Computed values

compound  symmetry  method  result
Li4B2O5  C2/c  HSE06  computed band gap 6.78 eV
WC  No. 198  HSE06  electronic density of states near the Fermi level (within about 0.2 eV) 0.340 states/eV per atom
Ir3Ge2Te  No. 62  r2SCAN+rVV10  formation enthalpy -0.20 eV per atom
Mg8Ir2Sn  No. 71  r²SCAN  Ir 5d PDOS at EF (states/eV/Ir atom) 0.37; Sn 5s PDOS at EF (states/eV/Sn atom) 0.031; Sn 5p PDOS at EF (states/eV/Sn atom) 0.36